First-principles data

r2SCAN+rVV10 shifted to the HSE06 gap gives KH$_2$At in P2$_1$/m, no. 11 a direct absorption onset at α = 1 μm⁻¹ of 4.56 eV, a calculated optical absorption onset relative to E$_g$ of 0.02 eV, a direct absorption onset at α = 10 μm⁻¹ of 4.85 eV, a coefficient of direct absorption for 589 nm light of 0.00 per μm and an ideal PCE at 0.5 μm absorber thickness (direct transitions only) of 0.0 %.